Computed values

* Sn5PbSiO8 (space group Imm2, orthorhombic): GGA-PBEsol unit-cell volume (30 atoms) 550.0 Å³
* K2NiF4-type strontium orthotitanate: HSE unit-cell volume (Z = 2) 189.0 Å³
* HfAuAl intermetallic (space group P-6m2, hexagonal): DFT-LDA unit-cell volume (3 atoms) 51.87 Å³, volume per atom 17.29 Å³
* Pr4Ni3Ga intermetallic (space group Pmm2, orthorhombic): r²SCAN unit-cell volume 187.0 Å³, number of formula units Z 1, volume per atom 23.37 Å³
* AgGa8Al5 (space group I-4): r²SCAN unit-cell volume 511.8 Å³, number of formula units Z 2
* ThW2Si2C (space group P4/mmm): r²SCAN unit-cell volume (Z = 1) 96.06 Å³
* RbAu2PSe4 (space group I222, orthorhombic): r²SCAN unit-cell volume 475.0 Å³, number of atoms in the cell 16
* MgMo2Au3 intermetallic (space group P4/mmm, tetragonal): r²SCAN unit-cell volume (6 atoms) 98.35 Å³
* Ge2SiN4 (space group Cc, monoclinic): GGA-PBEsol unit-cell volume 303.4 Å³, number of atoms in the cell 28
* WMo2 intermetallic (space group Cmme, orthorhombic): PET-OMat-S (machine-learned potential) unit-cell volume (12 atoms) 191.1 Å³, volume per atom 15.92 Å³
* NaMgBO3 (space group C2/c, monoclinic): r²SCAN unit-cell volume 237.4 Å³, number of atoms in the cell 24
* Hf2SnS2Se4 (space group P3m1, trigonal): r2SCAN+D3(BJ) unit-cell volume 219.8 Å³, number of atoms in the cell 9